1. Sc2Se3 (C2/m): MACE-MPA-0+D3(BJ) (machine-learned potential) unit cell volume 467.2 Å³, number of atoms in the cell 20, volume per atom 23.36 Å³
2. Ti6CuNi (P4/mmm): PET-OMat-S (machine-learned potential) conventional cell volume 124.3 Å³, number of formula units Z 1
3. Pr5GeSi2 (I4/mcm): r2SCAN meta-GGA unit cell volume 880.6 Å³, number of formula units Z 4, volume per atom 27.52 Å³
4. RuRh3 (P4/mmm): r2SCAN meta-GGA cell volume (Z = 1) 54.84 Å³